Computed values

According to WC, L12 trinickel silicide has a volume of 10.4 Å³ per atom.
According to DFT-PBEsol, AlNbC2 (R-3m) has a volume of 10.3 Å³ per atom.
At the DFT-r2SCAN level, Li5Si2B12 (P-1) shows a volume of 10.3 Å³ per atom.
At the r2SCAN+rVV10 level, NaSc3Br8 (Cmc21) shows a volume of 28.1 Å³ per atom.